Calculated properties

Within r²SCAN, monoclinic KNaSi$_2$O$_5$ (space group No. 14) (temp. 600 K) is found to have a cubic forces at classical thermal displacements percent of harmonic of 20, a four phonon percent of heat carrying phonons scattering of 21 and a tunnelling percent of conductivity of 41.

tetragonal Mn$_2$ZrS$_4$ (space group No. 91) (temp. 300 K) was studied in r²SCAN, where its cubic forces at classical thermal displacements percent of harmonic equals 21, its four phonon percent of heat carrying phonons scattering equals 9 and its tunnelling percent of conductivity equals 11.

Within r2SCAN+rVV10, monoclinic Ba$_3$Mg$_2$Sb$_4$ (space group No. 12) (temp. 300 K) is found to have a cubic forces at classical thermal displacements percent of harmonic of 21, a four phonon percent of heat carrying phonons scattering of 12 and a tunnelling percent of conductivity of 4.

orthorhombic LaCrSe$_3$ (space group No. 62) (temp. 600 K) was studied in r²SCAN, where its cubic forces at classical thermal displacements percent of harmonic equals 23, its four phonon percent of heat carrying phonons scattering equals 13 and its tunnelling percent of conductivity equals 15.

Within r²SCAN, monoclinic BaCrTeO$_6$ (space group No. 5) (temp. 600 K) is found to have a cubic forces at classical thermal displacements percent of harmonic of 20, a four phonon percent of heat carrying phonons scattering of 11 and a tunnelling percent of conductivity of 25.

Within r²SCAN, orthorhombic ordered Mg$_{0.5}$Zn$_{0.5}$F$_2$ (space group No. 30) (temp. 600 K) is found to have a cubic forces at classical thermal displacements percent of harmonic of 29, a four phonon percent of heat carrying phonons scattering of 12 and a tunnelling percent of conductivity of 24.

Ca3AlAs3 (space group Pnma) (at 300 K) was studied in r²SCAN, where its cubic forces at classical thermal displacements percent of harmonic equals 19, its four phonon percent of heat carrying phonons scattering equals 7 and its tunnelling percent of conductivity equals 10.

Within r2SCAN+U, orthorhombic BaMn$_2$O$_3$ (space group No. 71) (temp. 300 K) is found to have a cubic forces at classical thermal displacements percent of harmonic of 20, a four phonon percent of heat carrying phonons scattering of 8 and a tunnelling percent of conductivity of 7.

monoclinic Mg$_2$Te$_2$O$_7$ (space group No. 8) (temp. 600 K) was studied in r²SCAN, where its cubic forces at classical thermal displacements percent of harmonic equals 20, its four phonon percent of heat carrying phonons scattering equals 20 and its tunnelling percent of conductivity equals 31.

Within r²SCAN, half-Heusler HfIrSb (space group No. 216) (temp. 600 K) is found to have a cubic forces at classical thermal displacements percent of harmonic of 17, a four phonon percent of heat carrying phonons scattering of 12 and a tunnelling percent of conductivity of 1.

Within r²SCAN, rhombohedral Ca$_4$IrO$_6$ (space group No. 167) (temp. 300 K) is found to have a cubic forces at classical thermal displacements percent of harmonic of 15, a four phonon percent of heat carrying phonons scattering of 7 and a tunnelling percent of conductivity of 12.

monoclinic Sr$_2$ZnO$_3$ (space group No. 15) (temp. 300 K) was studied in r²SCAN, where its cubic forces at classical thermal displacements percent of harmonic equals 20, its four phonon percent of heat carrying phonons scattering equals 12 and its tunnelling percent of conductivity equals 25.

trigonal K$_2$MgRuH$_6$ (space group No. 164) (temp. 300 K) was studied in r²SCAN, where its cubic forces at classical thermal displacements percent of harmonic equals 20.

trigonal Rb$_2$PdC$_2$ (space group No. 164) (temp. 300 K) was studied in r²SCAN, where its cubic forces at classical thermal displacements percent of harmonic equals 20.

spinel Co$_3$Se$_4$ (space group No. 227) (temp. 300 K) was studied in r²SCAN, where its cubic forces at classical thermal displacements percent of harmonic equals 16, its four phonon percent of heat carrying phonons scattering equals 4 and its tunnelling percent of conductivity equals 2.

tetragonal Cu$_2$ZnMnS$_4$ (space group No. 121) (temp. 300 K) was studied in r²SCAN, where its cubic forces at classical thermal displacements percent of harmonic equals 25, its four phonon percent of heat carrying phonons scattering equals 22 and its tunnelling percent of conductivity equals 1.